[r2SCAN] CaZn3Ga2 [P6/mmm]: M_tot = 0.00 μB per formula unit
[r2SCAN] AgFeF3 [Pnma]: M_tot = 0.00 μB per formula unit
[r2SCAN] Co4Ga [I4/m]: M_tot = 6.71 μB per formula unit
[r2SCAN+rVV10] Tl2Cd2O3 [P2_1/c]: M_tot = 0.00 μB per formula unit
[r2SCAN] BaInGaP2 [P-6m2]: M_tot = 0.00 μB per formula unit
[r2SCAN+rVV10] Ba(SH)(SeH) [P-1]: M_tot = 0.00 μB per formula unit
[r2SCAN] KCd4As3 [R-3m]: M_tot = 0.00 μB per formula unit
[r2SCAN+rVV10] CsBa2SnS4Cl [P2_1/c]: M_tot = 0.00 μB per formula unit
[r2SCAN] Sc2AuAl [Amm2]: M_tot = 0.26 μB per formula unit
[PBEsol] Y2Cr3FeCo2C2 [Fmmm] (remark: not the ground state): M_tot = 4.89 μB per formula unit
[r2SCAN] Cs2InCrCl6 [Fm-3m] (remark: not the ground state): M_tot = 3.0 μB per formula unit
[r2SCAN] BiRhO4 [I4_1md]: M_tot = 0.00 μB per formula unit
[PBEsol] Na2HPO4 [Pmn21]: M_tot = 0.00 μB per formula unit
[r2SCAN+U] Zn4FeGaO7 [P3m1]: M_tot = 0.00 μB per formula unit
[r2SCAN] FeRh4PdGa2 [P4/mmm]: M_tot = 5.97 μB per formula unit